Calculated properties

orthorhombic TiGeO$_4$ in No. 65
functional: r2SCAN, on the structure from HSE06
electronic permittivity in r2SCAN: 5.34